DFT results

Within DFT (PBEsol), ordered In2P0.5Sb0.5Bi [No. 115] is found to have a softest optical mode frequency at q = 0 (negative if unstable) of 24.63 1/cm. Within r2SCAN with spin–orbit coupling, Co5Ga3 [Cmmm] is found to have a spin magnetization of 0.76 T. Ni2NpSi2 [No. 139] was studied in DFT (r2SCAN), where its calculated band gap E_g equals 0.00 eV. Within DFT (r2SCAN), NbAl35N36 [No. 156] is found to have a V/N of 10.5 Å3/atom. TeSe2 [No. 166] was studied in HSE06 with spin–orbit coupling, where its intrinsic electrical conductivity divided by the relaxation time at 300 K equals 0.0057 ×10¹⁸ per Ω m s, its intrinsic electrical conductivity divided by the relaxation time at 600 K equals 0.30 ×10¹⁸ per Ω m s and its intrinsic electrical conductivity divided by the relaxation time at 900 K equals 1.3 ×10¹⁸ per Ω m s. Al6Se5S [No. 156] was studied in PBEsol+D3(BJ), where its orientationally averaged effective hole mass (harmonic average) equals 0.564 m_e. Within r2SCAN+rVV10 with HSE06 band edges, cubic C (110) grown on cubic HfO2 (110), coincidence cell 4 is found to have a VBM of C relative to HfO2 of 1.60 eV and a CBM of C relative to HfO2 of 1.48 eV. When C on HfO2 is measured, the Schottky barrier for electrons is 2.05 eV (graphene contact). When the interface of C with HfO2 is measured, the valence band offset is 2.6 eV (C's edge is the higher, 120 C ALD film on H-terminated diamond). Within hybrid DFT (HSE06), alpha-CrTl4I6 is found to have a largest unsigned sphere-projected magnetic moment among chromium sites of 3.70 Bohr magnetons. tetragonal SnCsBr3 (under biaxial strain of -1.5% in the (001) plane) was studied in PET-OMat-S (machine-learned potential), where its V/N equals 39.8 Å3/atom. FeCa4O5 [No. 12] was studied in hybrid DFT (HSE06), where its calculated band gap E_g equals 3.45 eV. Within hybrid DFT (HSE06), ordered BeMg0.5Cd0.5Se2 [No. 82] is found to have a calculated band gap E_g of 3.33 eV. Within HSE06 with spin–orbit coupling, hole carriers in TiInF5 [No. 71] is found to have a Seebeck coefficient at 300 K and a carrier concentration of 1e+18 cm⁻³ of 571 uV/K, a Seebeck coefficient at 300 K and a carrier concentration of 1e+19 cm⁻³ of 374 uV/K, a Seebeck coefficient at 300 K and a carrier concentration of 1e+20 cm⁻³ of 190 uV/K and a Seebeck coefficient at 300 K and a carrier concentration of 1e+21 cm⁻³ of 61 uV/K. Li on Mg's site in MgTi2O2(PO4)2 [P21/c] (in the growth that favours it most) was studied in r2SCAN with HSE06 band edges (remark: further charges may be stable), where its E_form at the VBM (q = 0) equals 1.90 eV and its E_form at the VBM (q = -1) equals 3.13 eV. Within GFN1-xTB (tight binding), MoSi4C5 [No. 160] is found to have a density of states within about 0.2 eV of the Fermi energy of 0.159 states/eV per atom. Within vdW-DF-cx, AgZr2S4 [No. 227] is found to have a density of states within about 0.4 eV of the Fermi energy of 0.410 states/eV per atom. The (11-1) surface of K3AlO3 [C2/m] was studied in DFT (r2SCAN), where its VBM depth below vacuum equals 3.11 eV.